First-principles data

Crystal	Symmetry	Functional	Energy above hull (E_hull) [meV/atom]	Cohesive energy E_c [eV/atom]	Total DOS at the Fermi energy [per eV per atom]	Bare Sommerfeld coefficient [mJ/(mol K²)]	Volumetric mass density [g/cc]	ΔE_f with SOC [eV/atom]
intermetallic HfCu2Zn	Fm-3m	r²SCAN	0.0	4.12	0.31	2.96	10.76	-0.214